DFT results

Within r2SCAN+rVV10, CuAu(101) on ZrO2(−111) (baddeleyite structure) (remark: this method failed a lab check: a work of adhesion's change between two substrates) is found to have a W_sep of 0.86 J/m^2, an effective work of adhesion min(W_sep, 2γ_metal) of 0.86 J/m^2 and a contact angle (CA) of 113 °. Within r2SCAN+rVV10, Pnma PtGe(001) with a Pm3̄m AuZn(110) overlayer, lattice match 2 is found to have a W_sep of 1.98 J/m^2, a closest atomic contact across the interface of 2.46 Å and a work function of the film minus that of the substrate of 0.182 eV. P4₂/mnm RuO₂(110) with a Pm3̄m Sr₃SnO(110) overlayer, lattice match 3 was studied in r2SCAN+rVV10, where its W_sep equals 1.92 J/m^2, its closest atomic contact across the interface equals 2.29 Å and its work function of the film minus that of the substrate equals -3.57 eV. Fm-3m YH2(111) on P21/c LaVO4(010) was studied in r2SCAN+rVV10 (remark: this method failed a lab check: work of separation), where its W_sep equals 1.05 J/m^2.